Simulation summary

According to r2SCAN, Cs2CePd3F12 in No. 166 has an enthalpy of formation of -2.46 eV per atom.
At the PBEsol level, Hf5AgSn3 in P63/mcm shows an enthalpy of formation of -0.39 eV per atom.